Crystal & Space group & Theory & Result \\
\hline
Ca$_{6}$SnSiO$_{2}$ & Fm$\bar{3}$m & DFT-PBEsol & unit-cell volume (40 atoms) 843.2 Å³; volume per atom 21.08 Å³ \\
magnesium titanium fluoride MgTiF$_{6}$ & R$\bar{3}$ & r2SCAN+rVV10 & cell volume (hexagonal axes, Z = 3) 295.0 Å³ \\
aluminum chromium telluride AlCr$_{3}$Te$_{6}$ & P$\bar{3}$1m & DFT-r2SCAN & volume of the unit cell 257.3 Å³; number of atoms in the cell 10 \\
NaCl-type DyBi & - & r2SCAN+rVV10 & unit cell volume 245.9 Å³; number of formula units Z 4 \\
Hf$_{2}$WSiC$_{4}$ & P3m1 & PET-OMAD-S (machine-learned potential) & volume of the unit cell 108.3 Å³; number of formula units Z 1 \\
Mg$_{5}$ZnSSe$_{5}$ & Pm & PET-OMat-S (machine-learned potential) & cell volume V (Z = 1) 308.8 Å³; volume per atom 25.73 Å³ \\
X2 phase Y$_{2}$SiO$_{5}$ & - & DFT-PBEsol & unit cell volume 847.4 Å³; number of formula units Z 8 \\
calcium aluminum gallium oxide Ca$_{4}$Al$_{3}$GaO$_{10}$ & C2/m & DFT-PBEsol & unit cell volume 417.8 Å³; number of formula units Z 2 \\
Mg$_{2}$SiTe$_{3}$Se & Cm & DFT-PBEsol & volume of the unit cell 443.5 Å³; number of formula units Z 2 \\
lithium bismuth oxide LiBi$_{3}$O$_{8}$ & C2/m & DFT-r2SCAN & unit-cell volume (Z = 2) 332.6 Å³; volume per atom 13.86 Å³ \\
HgIn2Se4 & Pc & r2SCAN+rVV10 & unit cell volume 399.6 Å³; number of formula units Z 2; volume per atom 28.54 Å³ \\
KLaHfZrO$_{6}$ & F$\bar{4}$3m & MACE-MPA-0 (machine-learned potential) & cell volume 570.9 Å³; number of formula units Z 4 \\